At the GGA-PBEsol level, Hf4InC2Te (Amm2) shows a conventional cell volume of 274.1 Å³ and a number of formula units Z of 2.